First-principles data

r2SCAN gives MgZrP2 [R-3m] a cell volume V (hexagonal axes) of 228.7 Å³ and a number of atoms in the cell of 12.

r2SCAN gives KAu3In4 [P4/mmm] a cell volume V (Z = 1) of 200.8 Å³.

HISS predicts that CrO2 [Pa-3] has a cell volume V (Z = 4) of 106.5 Å³.

r2SCAN+D3 gives L12 YPd3 [Pm-3m] a cell volume V of 67.36 Å³ and a number of atoms in the cell of 4.

r2SCAN predicts that KSb(BO3)2 [R-3] has a cell volume V (hexagonal axes, 30 atoms) of 377.1 Å³.

PBEsol gives ordered Mg₀.₂₅Hg₀.₇₅S [P4̄3m, No. 215] a cell volume V of 197.7 Å³ and a number of atoms in the cell of 8.

r2SCAN gives LuTh₂H₆ [I4/mmm, No. 139] a cell volume V (18 atoms) of 227.0 Å³.

r2SCAN+rVV10 predicts that InBS3 [P21/c] has a cell volume V (Z = 4) of 413.0 Å³.